First-principles data

LaPdBi2 [P4/nmm]
functional: r2SCAN+rVV10
mean Bader basin volume (La): 23.1 Å³
mean Bader basin volume (Pd): 20.4 Å³
mean Bader basin volume (Bi): 32.4 Å³

zinc aluminate spinel [Fd-3m]
functional: GGA-PBEsol
mean electron mass: 0.35 m_e

Ba<sub>2</sub>MgAu<sub>3</sub>Sn<sub>4</sub> intermetallic [P-4m2]
functional: r²SCAN
field gradient Vzz (Ba): 5.59 ×10²¹ V/m²
field gradient's asymmetry (Ba): 0.03
quadrupole coupling size (Ba): 31.9 MHz
highest NQR line (Ba): 15.9 MHz
field gradient Vzz (Mg): -0.96 ×10²¹ V/m²
field gradient's asymmetry (Mg): 0.00

PmH2Br [P-3m1]
functional: r2SCAN+rVV10 shifted to the HSE06 gap
remark: 4f levels left out
calculated onset above band gap: 0.24 eV
onset of direct absorption at 10 per μm: 2.68 eV
direct absorption at 589 nm: 0.00 per μm
efficiency of an ideal solar cell 0.5 μm thick by direct absorption: 8.3 %